We ran DFT (r2SCAN) on KBa3La4V8O24 [P4/mmm] and found that its calculated band-gap energy is 0.00 eV.

When rhombohedral La2Ir3Ga [R-3m] is calculated with DFT-PBEsol, the calculated band-gap energy is 0.00 eV.

We ran DFT-PBEsol on LaY2Cd [Pmm2] and found that its calculated band-gap energy is 0.00 eV.

When La4Ru4Si3Ge [I4mm] is calculated with hybrid DFT (HSE06), the calculated band-gap energy is 0.00 eV.

We ran DFT (r2SCAN) on the (100) surface of MgNiP [P4/nmm] (7.5 Å film) and found that its calculated band-gap energy is 0.00 eV.

We ran hybrid DFT (HSE06) on rhombohedral RaSrO2 [R-3m] and found that its calculated band-gap energy is 3.84 eV.

When monoclinic Na2CeSnSe4 [P2/m] is calculated with hybrid DFT (HSE06), the calculated band-gap energy is 0.00 eV.

We ran DFT (r2SCAN) on NaNb10O18 [P21/c] and found that its calculated band-gap energy is 0.40 eV.

When rhombohedral ZnHf2N2S2 [R-3m] is calculated with rev-vdW-DF2, the calculated band-gap energy is 1.55 eV.

When trigonal Na2Ni(SeO3)2 [P-3] is calculated with r2SCAN+U, the calculated band-gap energy is 3.95 eV.

We ran r2SCAN+rVV10 on BaNbAs [P4/nmm] and found that its calculated band-gap energy is 0.00 eV.

When Sc2CS [R-3m] (start: HSE06) is calculated with GW (G0W0@HSE06), the calculated band-gap energy is 0.51 eV.

When monoclinic Cu11Al9 [P2/m] is calculated with DFT (r2SCAN), the calculated band-gap energy is 0.00 eV.

When MgSiAsP [Cc] is calculated with hybrid DFT (HSE06), the calculated band-gap energy is 1.86 eV.

When monoclinic Li5NbO5 [C2/m] is calculated with hybrid DFT (HSE06), the calculated band-gap energy is 4.63 eV.

We ran hybrid DFT (HSE06) on tetragonal FrPbI2Br [P4/mmm] and found that its calculated band-gap energy is 1.82 eV.

When Hf3Ni6P5 [Pmmn] is calculated with DFT (r2SCAN), the calculated band-gap energy is 0.00 eV.

We ran DFT (r2SCAN) on hexagonal Sc2AuC [P63/mmc] and found that its calculated band-gap energy is 0.00 eV.

We ran HSEsol on rhombohedral rubidium dibromoiodide [R-3m] and found that its calculated band-gap energy is 2.79 eV.

When tetragonal VCu4Ru4 [I4/mmm] is calculated with DFT (LDA), the calculated band-gap energy is 0.00 eV.

We ran PBE0 on trigonal ordered HgBeSe0.5Te1.5 [P3m1] and found that its calculated band-gap energy is 1.17 eV.

When BaSi7P10 [P1] (-0.8% biaxial strain in the (001) plane) is calculated with hybrid DFT (HSE06), the calculated band-gap energy is 1.32 eV.

When trigonal Na2BaMn(PO4)2 [P-3m1] is calculated with hybrid DFT (HSE06), the calculated band-gap energy is 5.42 eV.

When tetragonal ScZr2As2 [P4/mbm] is calculated with DFT (r2SCAN), the calculated band-gap energy is 0.00 eV.